DFT results

DFT-r2SCAN predicts that ZnLaSn in I4/mmm has a formation energy of -0.6 eV per atom.